At the r2SCAN with HSE06's shift level, ITO glass (In:Sn = 95:5) (remark: a learned potential made the glass) shows an index of refraction (n) for 633 nm light of 2.162. At the r2SCAN+U level, NiCoGeO4 (space group Imma) (at 600 K) shows an intragranular κ_lat along the a axis (grain size 100 nm) of 7.6 W m-1 K-1, a phonon thermal conductivity in the b direction inside one 100 nm grain of 8.3 W m-1 K-1 and a κL ∥ c (within one 100 nm grain) of 7.9 W m-1 K-1.